Calculated properties

PrOF in R-3m | DFT (r2SCAN) | formation energy -4.04 eV atom⁻¹
film of PbFCl-type NdOCl(001) on cubic CdTe(100) | r²SCAN+rVV10 | work of separation per unit area 0.211 J m⁻² | shortest film–substrate distance 2.93 Å | potential step due to the interface dipole -0.243 eV
K2SiAs2 in Ibam | a fit to the RPA's screening (on r²SCAN's bands) | inverse screening length 1.11 Å⁻¹
Nb4SiC2 in Cmcm | linear response in PBEsol | electron-phonon mass enhancement parameter λ 0.40
C30H22 in P-1 | r²SCAN+rVV10 shifted to the HSE06 gap | absorption threshold for vertical transitions at α = 1 μm⁻¹ 3.90 eV | calculated offset of the absorption onset above the band gap 0.08 eV | absorption threshold for vertical transitions at α = 10 μm⁻¹ 3.90 eV | coefficient of direct absorption for 589 nm light 0.00 per μm | theoretical maximum power conversion efficiency of a 0.5 μm thick solar cell from direct absorption 0.1 %
RbLiZnS2 in I-4m2 | DFT (r2SCAN) | Li–S nearest-neighbor distance 2.39 Å | Zn–S nearest-neighbor distance 2.39 Å | Rb–S nearest-neighbor distance 3.50 Å
a-Zr0.8Hf0.2O2/Ga2AsSb | r²SCAN with hybrid band edges (remark: a learned potential made the glass; this method failed its lab check) | conduction-edge offset (barrier for electrons) 1.904 eV | valence-edge offset (barrier for holes) 3.216 eV
BaCu6Ge2S8 in Pbcm, antimony on the germanium site (Sb_Ge), Wyckoff site 4c, atomic coordinates 0.01, 0.25, 0 | r²SCAN with HSE06 band edges | zero-phonon line (ZPL) for electron capture at q = +1 1.06 eV | Franck–Condon relaxation energy on electron trapping by the +1 charge state 0.41 eV | mean phonon energy ħω for electron capture at q = +1 27 meV | classical activation energy for non-radiative electron capture by a centre of charge +1 0.26 eV | vertical emission energy for radiative electron capture by the +1 state 0.65 eV | photoluminescence linewidth at 300 K for recombination of a conduction-band electron with the defect in charge state +1 0.36 eV